First-principles data

compound, symmetry, theory, net magnetisation with non-collinear spins allowed [μB per formula unit]
Na2Mn5Ge2O10, C2, "r²SCAN+U, by a search for non-collinear orders", 2.78